Computed values

| Formula | Space group | System | Method | Electron work function [eV] |
|---|---|---|---|---|
| PdSn3 | No. 64 | (001) slab, terminated by 2 Pd over 3 Sn | r²SCAN | 4.33 |
| B2 IrAl | Pm-3m | (110) surface, ending in IrAl over IrAl | r²SCAN | 5.10 |
| RhPd2In6 | P-3m1 | (10-10) surface, 7.8 Å film | HSE | 4.11 |
| GeNiZr | No. 62 | (101) slab, terminated by Ge over Zr | r²SCAN | 3.51 |